Computed values

- AgAl11O17 [Cmcm]: r2SCAN meta-GGA volume 10.6 Å³ per atom
- BiInTe [P-3m1]: r2SCAN+rVV10 formation energy per atom -0.27 eV/atom
- YZnGe [P63/mmc], hole transport: r2SCAN + SOC (remark: The undoped crystal's own electrons and holes change the coefficient by 10 μV/K or more up to 10²¹ per cm³ at 300 K, up to 10²¹ at 600 K and up to 10²¹ at 900 K, and the second set's often at heavier doping and lower temperature too. Those values, of which some even have their sign reversed, hang on the overlap, and on giving electrons and holes the same relaxation time. r2SCAN can close a real gap. HSE06 gives these bands no gap) absolute Seebeck coefficient S(T = 900 K) at doping level N = 1e+18 cm⁻³ -17 uV/K, absolute Seebeck coefficient S(T = 900 K) at doping level N = 1e+19 cm⁻³ -17 uV/K, absolute Seebeck coefficient S(T = 900 K) at doping level N = 1e+21 cm⁻³ -16 uV/K
- trifluoroamine oxide [R3m], (13-41) surface: r2SCAN+rVV10 surface energy γ 0.07 J/m²